Simulation summary

DFT (PBE) predicts that Bi3SnIrBr2 [C2/m] has a magnetic moment of 0.00 μB/formula unit.

DFT (r2SCAN) predicts that AlCo5Sc6 [Immm] has a magnetic moment of 2.58 μB/formula unit.

r2SCAN+rVV10 gives Gd8C8Br3 [Pmm2] a magnetic moment of 0.00 μB/formula unit.

rSCAN predicts that CrHf2N3 [P-3m1] (remark: another spin order may be lower) has a magnetic moment of 2.23 μB/formula unit.